Simulation summary

## Hg3AsS4Cl (space group P63mc)
r²SCAN-L results
unit-cell volume (Z = 2): 455.6 Å³